Simulation summary

crystal & space group & system & functional & frequency below which heat is carried (50%) [cm-1] & frequency below which heat is carried (90%) [cm-1] \\
\hline
CoB$_2$O$_4$ & C2/c & at 300 K & r2SCAN+U & 115 & 495 \\
PdRb$_2$F$_4$ & P4/mmm & at 300 K & DFT (r2SCAN) & 36 & 102 \\
CrInZnSe$_4$ & Imma & at 600 K & DFT (r2SCAN) & 35 & 106 \\
Sr$_3$AsP & P2$_1$/c & at 600 K & r2SCAN+rVV10 & 33 & 121 \\